{"formula": "LaHf4N6", "sg": "Cmcm", "xc": "DFT (r2SCAN)", "electrons per atom (filled shells, La 5d)": 1.4, "band centre from the Fermi level (filled shells, La 5d) [eV]": -4.42, "electrons per atom (filled shells, La 4f)": 0.2, "band centre from the Fermi level (filled shells, La 4f) [eV]": -3.57, "electrons per atom (filled shells, Hf 5d)": 2.1, "band centre from the Fermi level (filled shells, Hf 5d) [eV]": -5.01}
{"formula": "ZrRuO4", "sg": "I41md", "xc": "DFT (r2SCAN)", "magnetic moment [μB/atom]": 0.00}
{"formula": "Li5ReO6", "sg": "C2/m", "xc": "DFT (r2SCAN)", "elastic constant (C46) [GPa]": -15.5}
{"formula": "BaInVF6", "sg": "P3m1", "xc": "r2SCAN+U shifted to the HSE06 gap", "refractive index at long wavelengths": 1.72, "electronic permittivity": 2.96, "refractive index at 589 nm": 1.75, "birefringence at long wavelengths": 0.036, "birefringence at 589 nm": 0.039, "Abbe number": 35}
{"formula": "Bi2OSe2", "sg": "Ibam", "xc": "DFT (r2SCAN)", "remark": "has imaginary modes", "electronic permittivity": 13.6, "refractive index": 3.69, "birefringence": 0.633, "reflectance below the gap": 0.329, "electronic polarisability [Å³ per formula unit]": 23.4, "highest polar longitudinal frequency [cm-1]": 447}
{"formula": "Bi2NiPtO6", "sg": "R3", "xc": "hybrid DFT (HSE06)", "sizes of the largest moments within atomic spheres (Ni) [μB]": 1.69}
{"formula": "infinite-layer CaCuO2", "case": "[100] axis strained by +2%, remaining dimensions unchanged", "xc": "PBEsol+DMFT", "largest lasting moment of a d shell in the paramagnet [μB]": 0.252, "largest instantaneous moment of a d shell [μB]": 0.796, "mass enhancement of the quasiparticles": 2.166}
{"formula": "CaPt2Al3", "sg": "C2/m", "xc": "DFT (r2SCAN)", "width of hyperbolic range [eV]": 0.00, "mean interband ε2 from 800 to 2500 nm": 52}
{"formula": "RbNaMgP2O7", "sg": "Cmc21", "xc": "DFT (r2SCAN)", "powder d [pm/V]": 0.39, "largest d with pump and harmonic polarised alike [pm/V]": 0.57, "Miller ratio [pm/V]": 0.234}
{"formula": "InMo3Te3", "sg": "P63/m", "xc": "r2SCAN + spin-orbit coupling", "remark": "The undoped crystal's own electrons and holes change the coefficient by 10 μV/K or more up to 10²⁰ per cm³ at 300 K, up to 10²⁰ at 600 K and up to 10²⁰ at 900 K, and the second set's often at heavier doping and lower temperature too. Those values, of which some even have their sign reversed, hang on the overlap, and on giving electrons and holes the same relaxation time. r2SCAN can close a real gap", "undoped Seebeck coefficient with scattering by density of states (300 K) [μV/K]": 25, "undoped Seebeck coefficient with scattering by density of states (600 K) [μV/K]": 18, "undoped Seebeck coefficient with scattering by density of states (900 K) [μV/K]": 17}
{"formula": "Bi6IrO12", "sg": "R-3", "xc": "DFT (r2SCAN)", "density [g/cm³]": 9.44, "energy above competing phases [meV/atom]": 17, "cohesive energy [eV/atom]": 4.07}
{"formula": "MgTe", "sg": "F-43m", "case": "Li on Mg's site, in the growth that favours it most", "xc": "r2SCAN+rVV10 with HSE06 band edges", "remark": "further charges may be stable", "formation energy with Fermi level at valence band top (charge +1) [eV]": 1.10, "formation energy with Fermi level at valence band top (charge 0) [eV]": 0.91, "formation energy with Fermi level at valence band top (charge -1) [eV]": 1.81}